First-principles data

formula; space group; theory; remark; highest-frequency Γ mode without LO–TO splitting [cm⁻¹]
Sr2Ru4Ge2AsP; Amm2; DFT-r2SCAN; without LO-TO splitting; 382